Q: What does BEEF-vdW give for orthorhombic palladium silver oxide (PdAgO₂) (Pmmm) (+2% equibiaxial strain in (001))?
A: The lowest optical phonon at the zone centre (negative if imaginary) is 105.2 cm⁻¹.